Simulation summary

formula & space group & functional & cell volume V (hexagonal axes) [Å³] & number of formula units Z \\
\hline
Al$_{3}$B$_{2}$Sb$_{3}$As$_{2}$ & R3m & PET-MAD-S 1.6 (machine-learned potential) & 675.6 & 3 \\